DFT results

BaPt2Au (space group R-3m) / r2SCAN / hyperbolic bandwidth 1.41 eV / average interband contribution to Im(ε) in the 800–2500 nm range 5.8
triclinic HfZrO<sub>4</sub>(001) [baddeleyite (001)] on a rhombohedral GeSb<sub>2</sub>Te<sub>4</sub>(0001) substrate / r2SCAN+rVV10 with HSE06 band edges / barrier height for holes going from HfZrO<sub>4</sub> to GeSb<sub>2</sub>Te<sub>4</sub> -3.54 eV / barrier height for electrons going from GeSb<sub>2</sub>Te<sub>4</sub> to HfZrO<sub>4</sub> 1.60 eV
HfNb2AlC2 (space group P63/mmc) / r2SCAN / plasma frequency ω<sub>p</sub> 3.78 eV / √⟨v_F²⟩ 5.51 ×10⁵ m/s / product of electrical resistivity ρ and carrier mean free path λ 19.4 ×10⁻¹⁶ Ω m² / lowest Drude plasma frequency 1.89 eV / largest principal plasma frequency 4.43 eV / figure of merit ρλ along the optimal transport axis 14.5 ×10⁻¹⁶ Ω m²
ThAg<sub>2</sub>Br<sub>8</sub> (space group C2/m) / r2SCAN+rVV10 / effective mass of electrons 3.00 m_0
Ba2Au3Sb (space group Fmmm) / r2SCAN / ρλ along the worst axis 183 ×10⁻¹⁶ Ω m²
CrLi<sub>2</sub>Si<sub>4</sub>O<sub>10</sub> (space group P-1) / r2SCAN+U+rVV10 / enthalpy of formation -2.80 eV/atom
Al<sub>4</sub>Ca (100) surface (space group I4/mmm), 4.3 Å slab / PBEsol+D4 (remark: doubtful) / N(E) within ~0.2 eV of E<sub>F</sub> 0.584 states/eV per atom
barium superoxide (space group C2/c) / r2SCAN+rVV10 / magnetic moment per atom 0.40 Bohr magnetons per atom
defect chalcopyrite mercury thiogallate / r2SCAN / elastic constant C<sub>11</sub> 62.1 GPa / elastic constant C<sub>12</sub> 29.6 GPa / elastic constant C<sub>13</sub> 36.6 GPa / elastic constant C<sub>33</sub> 62.7 GPa / elastic constant C<sub>44</sub> 33.2 GPa / elastic constant C<sub>66</sub> 31.2 GPa
C<sub>18</sub>H<sub>48</sub>GeSi<sub>3</sub>Sn (space group R3) / r2SCAN+rVV10 / energy separation between the two highest valence bands 0.00 eV
Sc2In2AlN5 (space group R3m) / PET-OMAD-S+D3(BJ) (machine-learned potential) / C44 101.5 GPa / Voigt-Reuss-Hill Poisson ratio ν<sub>VRH</sub> 0.266 / longitudinal wave speed c<sub>L</sub> in a polycrystal 7.629 km s⁻¹ / polycrystalline shear wave velocity 4.306 km s⁻¹ / θ<sub>D</sub> from the mean sound velocity 643.4 K
ZnZrGe (space group P4/nmm) / r2SCAN / wavelength of the reflectance dip 390 nm / dip reflectance 47 %
Mo<sub>2</sub>WTa<sub>2</sub>Si<sub>3</sub> (space group Ibam) / r2SCAN / interband ε<sub>2</sub> at 0.5 eV 69 / interband ε<sub>2</sub> at 0.75 eV 66 / interband ε<sub>2</sub> at 1 eV 61 / interband ε<sub>2</sub> at 1.25 eV 42 / interband ε<sub>2</sub> at 1.5 eV 34 / interband ε<sub>2</sub> at 2 eV 23
CuTaSi (space group Pnma) / r2SCAN / bulk elastic modulus 207 GPa
SnGeSi<sub>4</sub> (space group P3m1), at p = 2 GPa / r2SCAN / frequency of the lowest Γ-point optical mode (negative values denote imaginary frequencies) 62.86 cm⁻¹ / average lattice thermal conductivity at room temperature 51.53 W/m·K / lattice contribution to the thermal conductivity normal to the c axis at room temperature 58.81 W/m·K / lattice thermal conductivity parallel to c (300 K) 36.99 W/m·K / directionally averaged lattice thermal conductivity at room temperature without isotope scattering 61.69 W/m·K
HfZrO4 (space group Pc), Ga on Hf's site, an ordered alloy / PBE0 (remark: the host may rearrange around Ga_Hf(+1)) / ε(+/0) − E<sub>v</sub> 0.93 eV
ScRuNiAl (space group F-43m) / HSE06 / frequency of the lowest Γ-point optical mode (negative values denote imaginary frequencies) 205.4 cm⁻¹
Ta2GaC MAX phase (space group P63/mmc), -1.2% biaxial strain in the (0001) plane / PBEsol / frequency of the lowest Γ-point optical mode (negative values denote imaginary frequencies) 62.66 cm⁻¹
Ni<sub>14</sub>CoV (space group Amm2) / r2SCAN + spin-orbit coupling / magnetic anisotropy constant K 0.076 MJ/m³ / anisotropy energy E<sub>ani</sub> 0.0058 meV per magnetic atom / spin magnetization μ₀M 0.63 T
CoSi (space group Pnma), -0.5% uniaxial strain along [010] / r2SCAN / cell volume per atom 11.3 Å^3/atom
Pt8Ga3Ge (space group Pm) / r2SCAN / DOS at E<sub>F</sub> 0.32 per eV per atom
LaZn3As3 (space group P63/m) / r2SCAN+rVV10 / first-neighbor distance r(Zn–As) 2.43 Å / first-neighbor distance r(La–As) 3.11 Å
In<sub>3</sub>ZnPd<sub>3</sub>Rh (100) surface (space group P4/nmm) / r2SCAN / WF 4.59 eV
AgRhCa (space group Imma) / r2SCAN / hyperbolic bandwidth 0.00 eV / average interband contribution to Im(ε) in the 800–2500 nm range 35